At the r2SCAN level, orthorhombic Sr3Pt2Zn (Pnma, orthorhombic) shows an elastic shear modulus of 19 GPa and a modulus of elasticity in tension of 50 GPa. At the r2SCAN+U level, rhombohedral Ba4Mn3ZrO12 (R-3m, rhombohedral) (at 300 K) shows a frequency at 50% cumulative lattice thermal conductivity for 100 nm grains of 88 1/cm and a frequency at 90% cumulative lattice thermal conductivity for 100 nm grains of 307 1/cm. At the r2SCAN+rVV10 level, monoclinic CsNaLaCl5 (C2/c, monoclinic) shows an energy above hull (E_hull) of 99 meV atom⁻¹, an E_coh per atom of 4.07 eV per atom and a mass density of 2.80 g/cm³. At the optPBE-vdW level, tetragonal MgSc2Ge2 (P4/mbm, tetragonal) shows a DOS within ~0.2 eV of E_F of 0.334 states/eV per atom. At the PET-OMat-S (machine-learned potential) level, trigonal RbMnVBr6 (P312, trigonal) shows a frequency of the lowest Γ-point optical mode (negative values denote imaginary frequencies) of 39.59 1/cm. According to r2SCAN+rVV10, YP(100) grown on TiGa3(001) has an ideal work of separation (W_sep) of 1.63 J/m^2, a minimum atom–atom distance between film and substrate of 2.46 Å and a Φ(YP) − Φ(TiGa3) of -0.188 eV. At the HSE06 level, SrAg2(CO3)2 (P-3) shows a calculated E_g of 4.01 eV. According to r2SCAN, orthorhombic BaSrSi (Pnma, orthorhombic) has a pressure coefficient of the band gap dE_g/dP of -30.7 meV/GPa, a calculated hydrostatic deformation potential of the gap (dE_g/dlnV) of 0.73 eV, a calculated slope of the minimum direct gap vs. ln(V/V_0) of 0.73 eV and a bulk modulus of elasticity of 23.7 GPa. According to PBEsol+DMFT, cubic RuIr2Ge (Fm-3m, cubic) has a maximum PM-phase persistent d-shell moment of 0.605 μ_B, a highest instantaneous on-site magnetic moment of the d electrons of 1.595 μ_B and a quasiparticle mass enhancement of 1.290. According to TPSS, rhombohedral NaLi2Rh3Te6 (R-3, rhombohedral) (remark: doubtful: it includes the strain energy of another functional's geometry) has an E_f of -0.57 eV per atom. According to r2SCAN, trigonal Fe4Rh2Pd3 (P-3m1, trigonal) has a real relative permittivity (n² − k²) at 633 nm of -1.5 and an ε″(633 nm) of 27. At the r2SCAN+rVV10 level, the (1 0 0) orthorhombic Mg4Te3S surface (Pmn2_1, orthorhombic) (Mg termination above 2 Te, from the bulk band edges) shows an E_vac − E_CBM of 3.22 eV. At the r2SCAN + spin-orbit coupling level, SrCa2SbN (P4/mmm) (remark: The undoped crystal's own electrons and holes change the coefficient by 10 μV/K or more up to 10¹⁸ per cm³ at 600 K and up to 10¹⁹ at 900 K, and the second set's often at heavier doping and lower temperature too. Those values hang on the gap, and on giving electrons and holes the same relaxation time. r2SCAN usually makes a gap too narrow. HSE06 gives these bands a gap of 0.87 eV) shows a S (undoped, τ ∝ 1/DOS, 300 K) of 351 μV/K, a S (undoped, τ ∝ 1/DOS, 600 K) of 109 μV/K and a S (undoped, τ ∝ 1/DOS, 900 K) of 24 μV/K. According to r2SCAN, orthorhombic CaRu2O6 (Pnma, orthorhombic) has an average Ca Bader charge of 1.64 e, an average Ru Bader charge of 2.15 e and an average O Bader charge of -0.99 e. According to r2SCAN, tetragonal Sr2MgIn4Ga3 (P-4m2, tetragonal) has a Fermi-level DOS projected onto Sr 4d orbitals (per eV per Sr atom) of 0.21, a Fermi-level DOS projected onto In 5s orbitals (per eV per In atom) of 0.052, a Fermi-level DOS projected onto In 5p orbitals (per eV per In atom) of 0.22, a Fermi-level DOS projected onto Ga 4s orbitals (per eV per Ga atom) of 0.035 and a Fermi-level DOS projected onto Ga 4p orbitals (per eV per Ga atom) of 0.16. At the r2SCAN level, hexagonal Eu3WO6(BO3) (P6_3, hexagonal) shows a calculated E_g of 0.44 eV.